Calculated properties

## MgHg₂Te₃ [P3̄m1]
SCAN+rVV10 results
formation energy: -0.3 eV/atom

## FrPbAs [R3m]
r2SCAN+rVV10 results
electron mass (in the ab plane): 0.48 m_e
electron mass (along c): 0.86 m_e

## CsSnGaF₆ [P1], uniaxial [001] strain of -2.4%
CAM-B3LYP results
remark: doubtful: this method may have relaxed the cell to another structure than the given one
lowest optical phonon at the zone centre (negative if imaginary): 20.55 cm⁻¹

## CoNiCu₄ [P4/mmm]
PBEsol+DMFT results
largest lasting moment of a d shell in the paramagnet: 1.156 μB
largest instantaneous moment of a d shell: 1.673 μB
mass enhancement of the quasiparticles: 2.970

## LiZnI3 [P-1]
r2SCAN+rVV10 results
quadrupole coupling size (Zn): 11.3 MHz
highest NQR line (Zn): 3.22 MHz

## La₃Pd₂Cu₄ [C2/m]
r2SCAN meta-GGA results
mean Bader basin volume (La): 22.3 Å³
mean Bader basin volume (Pd): 24.6 Å³
mean Bader basin volume (Cu): 18.8 Å³

## HfIr3B4 [P63/m], neutral Ir-on-Hf antisite, 32-atom cell
r2SCAN meta-GGA results
density of states within about 0.4 eV of the Fermi level: 0.242 states/eV per atom

## NiTeS [P3m1]
r2SCAN+rVV10 results
mean Bader charge (Ni): 0.36 e
mean Bader charge (Te): 0.26 e
mean Bader charge (S): -0.61 e

## Na4H2O2BrCl [Pm]
r2SCAN meta-GGA results
theoretical band gap: 4.4 eV

## Li3NbO4 [P2/c], interstitial O
r2SCAN with HSE06 band edges results
unpaired electrons (charge +3): 1
unpaired electrons (charge +2): 2
unpaired electrons (charge +1): 1
unpaired electrons (charge 0): 0.00
unpaired electrons (charge -2): 0.00

## CaCuP [P6₃/mmc]
r2SCAN meta-GGA results
electrons per atom (filled shells, Cu 3d): 9.8
band centre from the Fermi level (filled shells, Cu 3d): -3.91 eV
electrons per atom (filled shells, P 3p): 4.7
band centre from the Fermi level (filled shells, P 3p): -3.80 eV

## Cu₂CdSnTeSe₃ [Cm], Te-site N, optimal growth conditions for forming the defect
r2SCAN+rVV10 with HSE06 band edges results
formation energy with Fermi level at valence band top (charge 0): 3.16 eV
formation energy with Fermi level at valence band top (charge -1): 3.20 eV

## W0.476Mo0.524Si2 [I4/mmm], random alloy
r2SCAN meta-GGA results
volume: 13 Å³/atom

## GaAl₃Sb₄ [P4̄3m], Ga-on-Al antisite defect, optimal growth conditions for forming the defect
r2SCAN+rVV10 with HSE06 band edges results
formation energy with Fermi level in mid gap: -0.02 eV

## Hf₃GeO₈ [I4̄2m], Hf-site Nb, 4d site at (0, 0.5, 0.25)
r2SCAN with HSE06 band edges results
remark: further charges may be stable
emission width at 300 K (hole capture at charge 0): 0.67 eV

## C₅H₄MgN₂O₅ [P2₁]
r2SCAN+rVV10 results
shear modulus: 16.3 GPa
Young's modulus: 42.9 GPa
Poisson ratio: 0.31
density: 1.97 g/cm³
hydrostatic bulk modulus: 35.3 GPa
universal anisotropy index: 2.6